Calculated properties

Cs2WI2Cl4 (I4/mmm) | HSE06 | sizes of the largest moments within atomic spheres (W): 1.21 μB
Sr2ZnPtO6 (strontium zinc platinum oxide) (P21/c) | HSE06 | sizes of the largest moments within atomic spheres (Pt): 0.66 μB | sizes of the largest moments within atomic spheres (O): 0.18 μB
TlAgCoCl4 (thallium silver cobalt chloride) (I-4) | HSE06 | sizes of the largest moments within atomic spheres (Co): 2.62 μB
Na2TcO4 (sodium technetium oxide) (Fd-3m) | HSE06 | sizes of the largest moments within atomic spheres (Tc): 0.45 μB
Cs3LiCr2Cl9 (C2/m) | HSE06 | sizes of the largest moments within atomic spheres (Cr): 3.15 μB
IrO(PO4) (C2/c) | HSE06 | sizes of the largest moments within atomic spheres (Ir): 0.50 μB | sizes of the largest moments within atomic spheres (O): 0.26 μB
Ra3TcO6 (radium technetium oxide) (C2/m) | HSE06 | sizes of the largest moments within atomic spheres (Tc): 0.53 μB
Ca5MnO6 (C2/m) | HSE06 | sizes of the largest moments within atomic spheres (Mn): 4.36 μB
Ni2GaGeO6 (R3) | HSE06 | sizes of the largest moments within atomic spheres (Ni): 1.68 μB | sizes of the largest moments within atomic spheres (O): 0.12 μB
Mg2MnI6 (magnesium manganese iodide) (P-31m) | HSE06 | sizes of the largest moments within atomic spheres (Mn): 4.63 μB
C9H16CuN2O7 (P-1) | HSE06 | sizes of the largest moments within atomic spheres (Cu): 0.74 μB
K6NaF8 (potassium sodium fluoride) (P-31m) | HSE06 | sizes of the largest moments within atomic spheres (F): 0.13 μB
Mg3Fe3(AsO4)4 (P21/c) | HSE06 | sizes of the largest moments within atomic spheres (Fe): 3.44 μB
Mn3Cr(PO4)6 (R3) | HSE06 | sizes of the largest moments within atomic spheres (Mn): 2.61 μB | sizes of the largest moments within atomic spheres (Cr): 0.62 μB
Ag2PdF8 (C2/m) | HSE06 | sizes of the largest moments within atomic spheres (Ag): 0.59 μB | sizes of the largest moments within atomic spheres (F): 0.14 μB
BaMnSnF6 (barium manganese tin fluoride) (P3) | HSE06 | sizes of the largest moments within atomic spheres (Mn): 4.22 μB
BiVO3 (bismuth vanadium oxide) (P21/c) | HSE06 | sizes of the largest moments within atomic spheres (V): 1.54 μB
LiRu2O4 (lithium ruthenium oxide) (Pnma) | HSE06 | sizes of the largest moments within atomic spheres (Ru): 0.89 μB
TlCaMnCl6 (P-3) | HSE06 | sizes of the largest moments within atomic spheres (Mn): 4.39 μB
Mg30CoVO32 (magnesium cobalt vanadium oxide) (P4/mmm) | HSE06 | sizes of the largest moments within atomic spheres (Co): 2.60 μB | sizes of the largest moments within atomic spheres (V): 2.20 μB
C2H5ClCuO4 (P21/c) | HSE06 | sizes of the largest moments within atomic spheres (Cu): 0.75 μB
CsTlCuCl4 (cesium thallium copper chloride) (P21/m) | HSE06 | sizes of the largest moments within atomic spheres (Cu): 0.67 μB
ZnMnAs2O7 (P21/c) | HSE06 | sizes of the largest moments within atomic spheres (Mn): 4.22 μB
FeHP2O7 (P21/c) | HSE06 | sizes of the largest moments within atomic spheres (Fe): 4.07 μB
FeSnF6·6H2O (R-3) | HSE06 | sizes of the largest moments within atomic spheres (Fe): 3.53 μB
RbHgBeF6 (C2) | HSE06 | sizes of the largest moments within atomic spheres (Hg): 0.33 μB | sizes of the largest moments within atomic spheres (F): 0.18 μB
K2Ni2Mo3O12 (P21/c) | HSE06 | sizes of the largest moments within atomic spheres (Ni): 1.72 μB
LaS (P63/mmc) | HSE06 | sizes of the largest moments within atomic spheres (La): 0.15 μB
FeTiNbO6 (iron titanium niobium oxide) (P42nm) | HSE06 | sizes of the largest moments within atomic spheres (Fe): 4.06 μB
TlCuMnCl6 (thallium copper manganese chloride) (C2) | HSE06 | sizes of the largest moments within atomic spheres (Mn): 3.75 μB | sizes of the largest moments within atomic spheres (Cu): 0.67 μB | sizes of the largest moments within atomic spheres (Cl): 0.10 μB
Ba2FeInO6 (Fm-3m) | HSE06 | sizes of the largest moments within atomic spheres (Fe): 2.93 μB
AgCdBr4 (silver cadmium bromide) (P2/m) | HSE06 | sizes of the largest moments within atomic spheres (Ag): 0.32 μB | sizes of the largest moments within atomic spheres (Br): 0.26 μB